Computed values

Crystal	Symmetry	Theory	Largest spin moment within a sphere without 4f moments [μB]
ErCrTeO₆	P-31c	r²SCAN+U	2.43